According to PBEsol+DMFT, Ir3Fe (Pm-3m) (+0.8% uniaxial strain along [001]) has a largest persistent d-electron local moment in the paramagnet of 0.851 Bohr magnetons, a maximum instantaneous local moment of a d shell of 2.051 Bohr magnetons and a QP mass enhancement of 1.425.